DFT results

ZrPd<sub>9</sub>Ga<sub>2</sub> in #123 by r2SCAN => unscreened Drude plasma energy 3.41 eV, lowest bare plasma energy over all polarisations 2.93 eV, solar absorptance α<sub>s</sub> (opaque) 40 %, T<sub>vis</sub> of a 10 nm film 12 %, bandwidth of hyperbolic dispersion 0.00 eV, mean imaginary part of the interband dielectric function from 800 to 2500 nm 35
TiTa3Al2C2 in P3m1 by r2SCAN => unscreened Drude plasma energy 3.96 eV, lowest bare plasma energy over all polarisations 2.14 eV, lowest plasmon frequency 20.25 eV, solar absorptance α<sub>s</sub> (opaque) 48 %, T<sub>vis</sub> of a 10 nm film 31 %, bandwidth of hyperbolic dispersion 0.00 eV
NbFe<sub>4</sub>Au in #216 by r2SCAN => unscreened Drude plasma energy 3.47 eV, plasmonic quality factor −ε<sub>1</sub>/ε<sub>2</sub> at 633 nm 0.00, solar absorptance α<sub>s</sub> (opaque) 39 %, T<sub>vis</sub> of a 10 nm film 18 %, mean imaginary part of the interband dielectric function from 800 to 2500 nm 52
Co<sub>2</sub>Pt<sub>2</sub>O<sub>7</sub> in #227 by r2SCAN+U => unscreened Drude plasma energy 1.69 eV, solar absorptance α<sub>s</sub> (opaque) 71 %, T<sub>vis</sub> of a 10 nm film 81 %, mean imaginary part of the interband dielectric function from 800 to 2500 nm 13
Ta<sub>2</sub>NbB<sub>6</sub> in #191 by r2SCAN => unscreened Drude plasma energy 8.64 eV, lowest bare plasma energy over all polarisations 8.56 eV, lowest plasmon frequency 23.71 eV, plasmonic quality factor −ε<sub>1</sub>/ε<sub>2</sub> at 633 nm 0.82, solar absorptance α<sub>s</sub> (opaque) 23 %, T<sub>vis</sub> of a 10 nm film 22 %
Ti10PtSb5 in I422 by r2SCAN => unscreened Drude plasma energy 1.94 eV, lowest bare plasma energy over all polarisations 1.30 eV, lowest plasmon frequency 17.77 eV, plasmonic quality factor −ε<sub>1</sub>/ε<sub>2</sub> at 633 nm 0.06, solar absorptance α<sub>s</sub> (opaque) 46 %, T<sub>vis</sub> of a 10 nm film 36 %
La<sub>2</sub>Zn<sub>3</sub>AlGe<sub>4</sub> in #115 by r2SCAN => unscreened Drude plasma energy 4.91 eV, lowest bare plasma energy over all polarisations 1.72 eV, lowest plasmon frequency 14.10 eV, plasmonic quality factor −ε<sub>1</sub>/ε<sub>2</sub> at 633 nm 0.02, solar absorptance α<sub>s</sub> (opaque) 37 %, T<sub>vis</sub> of a 10 nm film 17 %
ScRu4Ga3 in Pmmm by r2SCAN => unscreened Drude plasma energy 4.80 eV, lowest bare plasma energy over all polarisations 3.40 eV, lowest plasmon frequency 19.04 eV, solar absorptance α<sub>s</sub> (opaque) 41 %, T<sub>vis</sub> of a 10 nm film 39 %, bandwidth of hyperbolic dispersion 0.00 eV
Cr<sub>2</sub>ZrTaO<sub>8</sub> in #65 by r2SCAN+U => unscreened Drude plasma energy 1.62 eV, lowest bare plasma energy over all polarisations 1.50 eV, lowest plasmon frequency 0.80 eV, interband absorption edge 0.54 eV, spectral width of the transmission window above the plasmon 0.00 eV, solar absorptance α<sub>s</sub> (opaque) 84 %
BPd6Sr2Zn in R-3m by r2SCAN => unscreened Drude plasma energy 3.54 eV, lowest bare plasma energy over all polarisations 3.42 eV, plasmonic quality factor −ε<sub>1</sub>/ε<sub>2</sub> at 633 nm 0.03, solar absorptance α<sub>s</sub> (opaque) 45 %, T<sub>vis</sub> of a 10 nm film 25 %, bandwidth of hyperbolic dispersion 0.00 eV
CeMnAl<sub>2</sub> in #63 by r2SCAN => unscreened Drude plasma energy 1.54 eV, lowest bare plasma energy over all polarisations 1.14 eV, lowest plasmon frequency 14.44 eV, solar absorptance α<sub>s</sub> (opaque) 46 %, T<sub>vis</sub> of a 10 nm film 21 %, bandwidth of hyperbolic dispersion 0.00 eV
YRhZn<sub>11</sub> in #12 by r2SCAN => unscreened Drude plasma energy 4.49 eV, lowest bare plasma energy over all polarisations 4.09 eV, lowest plasmon frequency 12.87 eV, plasmonic quality factor −ε<sub>1</sub>/ε<sub>2</sub> at 633 nm 0.52, solar absorptance α<sub>s</sub> (opaque) 33 %, T<sub>vis</sub> of a 10 nm film 25 %
CrMnRuSn in #216 by r2SCAN => unscreened Drude plasma energy 3.96 eV, lowest plasmon frequency 17.91 eV, solar absorptance α<sub>s</sub> (opaque) 53 %, T<sub>vis</sub> of a 10 nm film 27 %, mean imaginary part of the interband dielectric function from 800 to 2500 nm 13
CdIn<sub>5</sub>Ga<sub>4</sub> in #123 by r2SCAN => unscreened Drude plasma energy 9.57 eV, lowest bare plasma energy over all polarisations 9.08 eV, plasmonic quality factor −ε<sub>1</sub>/ε<sub>2</sub> at 633 nm 2.6, solar absorptance α<sub>s</sub> (opaque) 9 %, T<sub>vis</sub> of a 10 nm film 12 %, mean imaginary part of the interband dielectric function from 800 to 2500 nm 59
ordered Sr<sub>0.5</sub>Ca<sub>0.5</sub>Mg<sub>0.5</sub>Zn<sub>0.5</sub> in #216 by r2SCAN => unscreened Drude plasma energy 4.78 eV, lowest plasmon frequency 9.17 eV, plasmonic quality factor −ε<sub>1</sub>/ε<sub>2</sub> at 633 nm 0.45, solar absorptance α<sub>s</sub> (opaque) 33 %, T<sub>vis</sub> of a 10 nm film 37 %, mean imaginary part of the interband dielectric function from 800 to 2500 nm 15
AuInSn<sub>2</sub> in #63 by r2SCAN => unscreened Drude plasma energy 6.42 eV, lowest bare plasma energy over all polarisations 4.88 eV, lowest plasmon frequency 12.18 eV, plasmonic quality factor −ε<sub>1</sub>/ε<sub>2</sub> at 633 nm 1.0, solar absorptance α<sub>s</sub> (opaque) 21 %, T<sub>vis</sub> of a 10 nm film 14 %